DFT results

crystal & symmetry & experiment & functional & result \\
\hline
rubidium thallium mercury chloride (Rb$_2$TlHgCl$_5$) & No. 63 & - & r2SCAN+rVV10 & hull distance 38 meV atom⁻¹; atomization energy per atom 2.82 eV atom⁻¹; crystallographic density D$_x$ 4.68 g/cc; heat of formation with spin-orbit effects included -1.541 eV atom⁻¹ \\
hafnium tin oxide (HfSnO$_4$) & No. 109 & - & r²SCAN & hull distance 50 meV atom⁻¹; atomization energy per atom 6.28 eV atom⁻¹; crystallographic density D$_x$ 8.09 g/cc; heat of formation with spin-orbit effects included -2.780 eV atom⁻¹ \\
Rb4RhO4 & I4/m & - & r²SCAN & hull distance 0.0 meV atom⁻¹; atomization energy per atom 3.47 eV atom⁻¹; crystallographic density D$_x$ 3.98 g/cc \\
thallium plutonium chloride (TlPuCl$_5$) & No. 15 & - & r2SCAN+rVV10 & hull distance 56 meV atom⁻¹; atomization energy per atom 3.65 eV atom⁻¹; crystallographic density D$_x$ 5.07 g/cc; heat of formation with spin-orbit effects included -1.841 eV atom⁻¹ \\
cesium barium protactinium selenide (Cs$_2$BaPaSe$_4$) & No. 10 & - & r2SCAN+rVV10 & hull distance 0.0 meV atom⁻¹; atomization energy per atom 4.50 eV atom⁻¹; crystallographic density D$_x$ 5.36 g/cc; heat of formation with spin-orbit effects included -1.817 eV atom⁻¹ \\
C22H20CuN4O6 & P-1 & - & r2SCAN+rVV10 & hull distance 260 meV atom⁻¹; atomization energy per atom 5.04 eV atom⁻¹; crystallographic density D$_x$ 1.68 g/cc \\
AuRbI$_2$Br$_6$ & No. 2 & - & r2SCAN+rVV10 & hull distance 55 meV atom⁻¹; atomization energy per atom 2.13 eV atom⁻¹; crystallographic density D$_x$ 4.57 g/cc; heat of formation with spin-orbit effects included -0.488 eV atom⁻¹ \\
K$_3$GeO$_3$NH$_2$ & No. 2 & - & r²SCAN & hull distance 0.0 meV atom⁻¹; atomization energy per atom 3.80 eV atom⁻¹; crystallographic density D$_x$ 2.86 g/cc \\
UTlOBr$_4$ & No. 12 & - & r2SCAN+rVV10 & hull distance 0.0 meV atom⁻¹; atomization energy per atom 4.22 eV atom⁻¹; crystallographic density D$_x$ 6.20 g/cc; heat of formation with spin-orbit effects included -1.768 eV atom⁻¹ \\
cesium copper titanium selenide (Cs$_2$Cu$_2$TiSe$_4$) & No. 132 & - & r2SCAN+rVV10 & hull distance 0.0 meV atom⁻¹; atomization energy per atom 3.99 eV atom⁻¹; crystallographic density D$_x$ 5.20 g/cc \\
Y(IO3)3 & P21/c & Y(IO3)3 (phase not stated): density = 5.26 g/cm³ (calculated X-ray density) & r²SCAN & hull distance 0.0 meV atom⁻¹; atomization energy per atom 3.63 eV atom⁻¹; crystallographic density D$_x$ 5.15 g/cc; heat of formation with spin-orbit effects included -1.043 eV atom⁻¹ \\
Tl$_2$CuC$_2$O$_6$ & No. 14 & density = 6.21 g/cm³ (single crystal) & r²SCAN & hull distance 0.0 meV atom⁻¹; atomization energy per atom 4.88 eV atom⁻¹; crystallographic density D$_x$ 6.21 g/cc; heat of formation with spin-orbit effects included -1.186 eV atom⁻¹ \\